When crystalline Hf3ZrN4 on top of Al2O3, with 2 O/nm² at the interface is calculated with r2SCAN with HSE06 band edges (remark: a learned potential made the glass; doubtful), the barrier height ΦBp is 4.783 eV.
We ran r2SCAN with HSE06 band edges on the B vacancy in B6P (space group R-3m) (site multiplicity 18, Wyckoff letter h, frac. coords 0.1 0.9 0.38) and found that its double acceptor level (-1/-2) above Ev is 3.02 eV and its double acceptor level (-1/-2) below Ec is 0.19 eV.
When alpha-WB (space group I41/amd) is calculated with RPBE, the C33 is 549 GPa, the C44 is 218 GPa and the C66 is 243 GPa.
We ran r2SCAN+rVV10 on KGaThBr6 (space group P-31c) and found that its Th 5f orbital occupancy per atom is 0.6, its mean energy of the filled thorium 5f states measured from the valence band edge is -1.66 eV, its Br 4p orbital occupancy per atom is 5.3 and its mean energy of the filled bromine 4p states measured from the valence band edge is -1.99 eV.
We ran DFT (r2SCAN) on CoMnFeS4 (space group P4122) and found that its d ln μ/d ln V of the magnetic moment μ is 0.88 and its bulk modulus B is 69.4 GPa.
When ordered In0.4Ga0.6As0.8Sb0.2 (space group R3m) is calculated with DFT-PBEsol, the frequency of the lowest Γ-point optical mode (negative values denote imaginary frequencies) is 32.59 cm-1.
When IrF4 (space group P212121) is calculated with DFT (r2SCAN), the energy above the convex hull is 19 meV/atom, the cohesive energy Ec is 3.69 eV atom⁻¹, the crystal density is 7.10 g/cm^3, the spin-orbit-corrected formation energy per atom is -1.596 eV atom⁻¹ and the atomisation energy per atom including spin-orbit effects is 3.58 eV atom⁻¹.
We ran r2SCAN with HSE06 band edges on F on O's site in Mg6GeO8 (space group Fm-3m) (site 24e at 0.23 0 0) and found that its emission bandwidth at 300 K for hole capture by a center of charge -1 is 0.82 eV.
We ran HSE06 + SOC on holes in HfSiO4 (space group I41/amd) and found that its peak relaxation-time-normalized power factor at 300 K is 11 ×10¹⁰ W/(m K² s), its peak relaxation-time-normalized power factor at 600 K is 38 ×10¹⁰ W/(m K² s) and its peak relaxation-time-normalized power factor at 900 K is 61 ×10¹⁰ W/(m K² s).
When the (001) face of Mg2C3 (space group Pnnm) (terminated by Mg2C3 over Mg2C3) is calculated with DFT (r2SCAN), the filled surface-state level above Ev is 0.43 eV and the mean tensile surface stress (τ11 + τ22)/2 is -0.2 N/m.
We ran DFT (r2SCAN) on a random solid solution of Sn0.25Zn0.75O (space group P63mc) (remark: The cell didn't keep the structure that is given, since its atoms moved up to 1.8 Å from their sites, so its values are those of a distorted form) and found that its mean Zn–O bond distance in the given structure is 2.01 Å and its mean Sn–O bond distance in the given structure is 2.43 Å.
We ran DFT (r2SCAN) on AgZn2GaSe4 (space group Pm) and found that its L* value is 56, its colour parameter a* is -1, its color parameter b* is -4 and its chroma C* is 4.
When AgAsSe (space group Pnma) is calculated with r2SCAN+rVV10, the Ag 4d partial density of states at the Fermi level per eV per Ag atom is 0.022, the As 4s partial density of states at the Fermi level per eV per As atom is 0.016, the As 4p partial density of states at the Fermi level per eV per As atom is 0.092 and the Se 4p partial density of states at the Fermi level per eV per Se atom is 0.084.
When In2GaBi (space group P21/m) is calculated with r2SCAN+rVV10, the ε1 at 633 nm is -35 and the imaginary permittivity ε″ at 633 nm is 24.
We ran DFT (r2SCAN) on Ta3PdCu (space group I4mm) and found that its interband ε2 averaged over 800–2500 nm is 34.
We ran DFT (r2SCAN) on Mn5Co (space group P4/mmm) and found that its minimum manganese–cobalt bond distance d_min is 2.50 Å and its distance between nearest manganese atoms is 2.61 Å.
We ran r2SCAN+rVV10 on BaY2Se4 (space group Cmcm) and found that its bulk modulus K is 57 GPa.
When a N dopant on a Se site in CuAlTeSe (space group Cc) is calculated with r2SCAN with HSE06 band edges, the acceptor level (0/-1) above Ev is 0.07 eV and the acceptor level (0/-1) below Ec is 2.09 eV.
We ran DFT (r2SCAN) on Y3Pd5Si (space group Imma) and found that its Fermi-level density of states is 0.43 per eV per atom.
When amorphous Be0.7Si0.3O1.3 on monolayer WS2 is calculated with DFT (r2SCAN) (remark: a learned potential made the glass; this method failed its lab check), the dielectric film density is 2.296 g/cm^3 and the relative permittivity of the insulating film at optical frequencies is 2.392.
We ran r2SCAN+U+rVV10 on TlCu2OsCl8 (space group P-1) and found that its DOS at EF with SOC is 0.22 per eV per atom.
We ran r2SCAN+rVV10 on AgV2S4 (space group P3m1) and found that its barrier height for layer gliding is 2.60 meV Å⁻² and its interlayer sliding barrier (at the harder gap if there are two) is 2.60 meV Å⁻².
When Ba2P2S6 (space group P21/c) is calculated with r2SCAN+U ΔSCF, scaled to measurement, the predicted lowest Ce³⁺ 4f → 5d excitation energy is 3.40 eV.
We ran DFT (r2SCAN) on BiVO4 (space group R3m) and found that its computed VBM–CBM gap is 3.25 eV.
When Sc3RhGa2 (space group P4/mmm) is calculated with PBEsol+DMFT, the maximum dynamically screened moment of a d shell in the paramagnetic state is 0.067 Bohr magnetons, the largest unscreened (instantaneous) d-shell local moment is 1.218 Bohr magnetons and the quasiparticle mass enhancement is 1.035.
We ran r2SCAN+rVV10 and r2SCAN on monoclinic GeAs and found that its αe is 0.038, its e⁻ polaron binding energy is 0.92 meV, its polaronic electron mass is 0.12 m_e, its hole Fröhlich coupling constant is 0.080, its binding energy E_pol of a hole polaron is 2.0 meV and its polaron-renormalized hole effective mass is 0.32 m_e.
We ran r2SCAN+rVV10 on Nb2GaC MAX phase and found that its D(E) averaged from about 0.2 eV below to about 0.2 eV above EF is 0.415 states/eV per atom.
We ran PET-MAD-S 1.6 (machine-learned potential) on Be2Cd2SeTe3 (space group Amm2) and found that its frequency of the lowest Γ-point optical mode (negative values denote imaginary frequencies) is 38.06 cm-1.
When BaMgBe2Cl8 (space group R-3) is calculated with r2SCAN shifted to the HSE06 gap, the photon energy at which the direct absorption coefficient reaches 1 μm⁻¹ is 6.92 eV, the computed optical absorption onset relative to Eg is 0.36 eV, the photon energy at which the direct absorption coefficient reaches 10 μm⁻¹ is 7.26 eV, the direct contribution to the absorption coefficient at 589 nm is 0.00 per μm and the ideal PCE at 0.5 μm absorber thickness (direct transitions only) is 0.0 %.
We ran r2SCAN + SOC on electrons in CdZn3Se4 (space group P-43m) and found that its S at carrier concentration 1e+18 cm⁻³ and T = 600 K is -316 μV/K, its S at carrier concentration 1e+19 cm⁻³ and T = 600 K is -140 μV/K and its S at carrier concentration 1e+20 cm⁻³ and T = 600 K is -43 μV/K.
When ScSI (space group Pmmn) (gap: HSE06) is calculated with the Bethe-Salpeter equation (on r2SCAN's bands), the BSE-calculated electron–hole binding energy of the lowest-lying spin-singlet exciton is 0.208 eV, the splitting between the lowest singlet and the lowest bright exciton is 0.000 meV, the energy difference ΔE between the first non-dark singlet state and the lowest singlet state is 0.000 meV, the total oscillator strength f_tot of the first bright exciton is 0.28 per nm³, the lowest bright exciton oscillator strength for optimally polarised light is 0.8 per nm³ and the exciton singlet–triplet splitting is 11.9 meV.
We ran DFT (r2SCAN) on the (310) face of Sc8Te (space group I4/mmm) and found that its surface formation energy is 1.08 J m-2.